Computed values

r2SCAN+rVV10 and r2SCAN gives AlPSe4 (No. 112) a strongest Raman line of 236 cm-1, a strongest Raman line percent of area of 31, a strongest Raman line efficiency of 3700 ×10⁻⁹ per cm per sr, a total Raman efficiency of 12000 ×10⁻⁹ per cm per sr and a mean electronic permittivity of 5.41. r²SCAN gives SnMnCo2 (No. 225) a strongest Raman line of 221 cm-1. r²SCAN predicts that InLaTeO6 (No. 149) has a strongest Raman line of 699 cm-1, a strongest Raman line percent of area of 54, a strongest Raman line efficiency of 220 ×10⁻⁹ per cm per sr, a total Raman efficiency of 400 ×10⁻⁹ per cm per sr and a mean electronic permittivity of 3.69. r²SCAN gives TiZr2Pb3O9 (No. 8) a strongest Raman line of 144 cm-1, a strongest Raman line percent of area of 12, a strongest Raman line efficiency of 240 ×10⁻⁹ per cm per sr, a total Raman efficiency of 2000 ×10⁻⁹ per cm per sr and a mean electronic permittivity of 5.71. r²SCAN gives gamma-lithium beryllium silicate a strongest Raman line of 893 cm-1, a strongest Raman line percent of area of 32, a strongest Raman line efficiency of 18 ×10⁻⁹ per cm per sr, a total Raman efficiency of 57 ×10⁻⁹ per cm per sr and a mean electronic permittivity of 2.63. r2SCAN+rVV10 and r2SCAN predicts that InCdPS (No. 160) has a strongest Raman line of 319 cm-1, a strongest Raman line percent of area of 30, a strongest Raman line efficiency of 330 ×10⁻⁹ per cm per sr, a total Raman efficiency of 1100 ×10⁻⁹ per cm per sr and a mean electronic permittivity of 7.39. r2SCAN+rVV10 and r2SCAN gives cadmium(II) sulfide (No. 186) a strongest Raman line of 243 cm-1, a strongest Raman line percent of area of 42, a strongest Raman line efficiency of 65 ×10⁻⁹ per cm per sr, a total Raman efficiency of 160 ×10⁻⁹ per cm per sr and a mean electronic permittivity of 5.44. In the lab, CdS (wurtzite, P63mc) shows an electronic permittivity of 5.4. r2SCAN+rVV10 and r2SCAN predicts that Sr6N2Te3 (No. 139) has a strongest Raman line of 168 cm-1, a strongest Raman line percent of area of 32, a strongest Raman line efficiency of 890 ×10⁻⁹ per cm per sr, a total Raman efficiency of 2800 ×10⁻⁹ per cm per sr and a mean electronic permittivity of 5.79. r²SCAN gives Na5Dy4Si4O16F (I-4) a strongest Raman line of 858 cm-1, a strongest Raman line percent of area of 27, a strongest Raman line efficiency of 29 ×10⁻⁹ per cm per sr, a total Raman efficiency of 110 ×10⁻⁹ per cm per sr and a mean electronic permittivity of 2.97. r²SCAN gives InMg2AgS4 (No. 8) a strongest Raman line of 332 cm-1, a strongest Raman line percent of area of 19, a strongest Raman line efficiency of 670 ×10⁻⁹ per cm per sr, a total Raman efficiency of 3500 ×10⁻⁹ per cm per sr and a mean electronic permittivity of 4.96. r2SCAN+rVV10 and r2SCAN gives Bi(HSeO3)(SeO3) (Cmc21) a strongest Raman line of 580 cm-1, a strongest Raman line percent of area of 18, a strongest Raman line efficiency of 230 ×10⁻⁹ per cm per sr, a total Raman efficiency of 1300 ×10⁻⁹ per cm per sr and a mean electronic permittivity of 3.33. r2SCAN+rVV10 and r2SCAN gives VTl3Se4 (No. 217) a strongest Raman line of 99 cm-1, a strongest Raman line percent of area of 80, a strongest Raman line efficiency of 28000 ×10⁻⁹ per cm per sr, a total Raman efficiency of 35000 ×10⁻⁹ per cm per sr and a mean electronic permittivity of 8.59. r2SCAN+rVV10 and r2SCAN predicts that ZnBaGeSe4 (No. 40) has a strongest Raman line of 209 cm-1, a strongest Raman line percent of area of 25, a strongest Raman line efficiency of 1900 ×10⁻⁹ per cm per sr, a total Raman efficiency of 7700 ×10⁻⁹ per cm per sr and a mean electronic permittivity of 5.66. r²SCAN gives Rb3H6TeO6Cl3 (No. 167) a strongest Raman line of 628 cm-1, a strongest Raman line percent of area of 28, a strongest Raman line efficiency of 91 ×10⁻⁹ per cm per sr, a total Raman efficiency of 330 ×10⁻⁹ per cm per sr and a mean electronic permittivity of 2.42. r²SCAN gives Mg2TiO4 (P4122) a strongest Raman line of 729 cm-1, a strongest Raman line percent of area of 22, a strongest Raman line efficiency of 110 ×10⁻⁹ per cm per sr, a total Raman efficiency of 480 ×10⁻⁹ per cm per sr and a mean electronic permittivity of 3.79. r²SCAN predicts that lanthanum zinc titanate (No. 14) has a strongest Raman line of 700 cm-1, a strongest Raman line percent of area of 20, a strongest Raman line efficiency of 170 ×10⁻⁹ per cm per sr, a total Raman efficiency of 870 ×10⁻⁹ per cm per sr and a mean electronic permittivity of 5.13. r2SCAN+rVV10 and r2SCAN predicts that InBiS3 (No. 11) has a strongest Raman line of 274 cm-1, a strongest Raman line percent of area of 30, a strongest Raman line efficiency of 4700 ×10⁻⁹ per cm per sr, a total Raman efficiency of 16000 ×10⁻⁹ per cm per sr and a mean electronic permittivity of 8.96. r²SCAN predicts that AlNi2Sc (No. 225) has a strongest Raman line of 140 cm-1. r²SCAN predicts that AlGaAg2O4 (No. 82) has a strongest Raman line of 449 cm-1, a strongest Raman line percent of area of 66, a strongest Raman line efficiency of 260 ×10⁻⁹ per cm per sr, a total Raman efficiency of 400 ×10⁻⁹ per cm per sr and a mean electronic permittivity of 4.21. r2SCAN+rVV10 and r2SCAN predicts that W3Se4S2 (No. 187) has a strongest Raman line of 254 cm-1, a strongest Raman line percent of area of 47, a strongest Raman line efficiency of 1800 ×10⁻⁹ per cm per sr, a total Raman efficiency of 3700 ×10⁻⁹ per cm per sr and a mean electronic permittivity of 10.92. r2SCAN+rVV10 and r2SCAN gives TiPb15O17 (No. 25) a strongest Raman line of 149 cm-1, a strongest Raman line percent of area of 44, a strongest Raman line efficiency of 1100 ×10⁻⁹ per cm per sr, a total Raman efficiency of 2600 ×10⁻⁹ per cm per sr and a mean electronic permittivity of 6.09. r²SCAN gives RhYSr3O6 (No. 167) a strongest Raman line of 516 cm-1, a strongest Raman line percent of area of 22, a strongest Raman line efficiency of 92 ×10⁻⁹ per cm per sr, a total Raman efficiency of 410 ×10⁻⁹ per cm per sr and a mean electronic permittivity of 4.43. r²SCAN gives SnGe4O9 (No. 5) a strongest Raman line of 551 cm-1, a strongest Raman line percent of area of 24, a strongest Raman line efficiency of 160 ×10⁻⁹ per cm per sr, a total Raman efficiency of 650 ×10⁻⁹ per cm per sr and a mean electronic permittivity of 3.73. r2SCAN+rVV10 and r2SCAN gives CdSb2 (No. 33) a strongest Raman line of 163 cm-1, a strongest Raman line percent of area of 29, a strongest Raman line efficiency of 5300 ×10⁻⁹ per cm per sr, a total Raman efficiency of 18000 ×10⁻⁹ per cm per sr and a mean electronic permittivity of 12.05. r2SCAN+rVV10 and r2SCAN predicts that alpha-vanadia (No. 59) has a strongest Raman line of 153 cm-1, a strongest Raman line percent of area of 30, a strongest Raman line efficiency of 2300 ×10⁻⁹ per cm per sr, a total Raman efficiency of 7700 ×10⁻⁹ per cm per sr and a mean electronic permittivity of 5.26. In the lab, V2O5 (Pmmn) shows an electronic permittivity of 4. r2SCAN+rVV10 and r2SCAN predicts that GeAsP (C2) has a strongest Raman line of 216 cm-1, a strongest Raman line percent of area of 52, a strongest Raman line efficiency of 13000 ×10⁻⁹ per cm per sr, a total Raman efficiency of 26000 ×10⁻⁹ per cm per sr and a mean electronic permittivity of 8.82. r²SCAN predicts that TaSrAsO6 (No. 149) has a strongest Raman line of 672 cm-1, a strongest Raman line percent of area of 52, a strongest Raman line efficiency of 300 ×10⁻⁹ per cm per sr, a total Raman efficiency of 570 ×10⁻⁹ per cm per sr and a mean electronic permittivity of 3.61.